DFT results

formula  symmetry  system  theory  remark  result
LiAgMnCl$_6$  P$\bar{3}$1c, No. 163  -  r2SCAN+U  -  Ag local moment -0.15 Bohr magnetons; Mn local moment 3.44 Bohr magnetons; Cl local moment -0.08 Bohr magnetons
GaN covered by Lu$_{0.8}$Hf$_{0.2}$O$_{1.6}$  -  -  r2SCAN  a learned potential made the glass  ρ (insulator) 9.292 g/cm3; ε$_∞$ of the gate dielectric 3.752
Ge$_4$SeS$_3$  P$\bar{1}$, No. 2  -  GW (G0W0 from r2SCAN)  -  calculated E$_g$^dir 1.81 eV; Z factor at the valence band edge 0.76; Z(CBM) 0.78; calculated band gap with SOC 1.81 eV; calculated direct band gap with SOC 1.81 eV
CrReO$_4$  C2/m, No. 12  -  r2SCAN+U  -  net magnetization 0.0 μB/atom
CoIn$_8$  P$\bar{6}$2m, No. 189  (0001) plane strained biaxially by +0.75%  PET-OMat-S (machine-learned potential)  -  V/N 25 Å3/atom
AuSe$_2$Br$_6$  P$\bar{1}$, No. 2  -  HSE06  -  calculated E$_g$^dir 1.02 eV; calculated band gap with SOC 0.83 eV
α-oxygen  -  at 1.5 GPa  HSE06+D3  -  calculated energy gap 3.9 eV
La$_4$Pd$_3$Ge  Pmm2, No. 25  -  r2SCAN  -  formation energy from the elements -0.9 eV atom⁻¹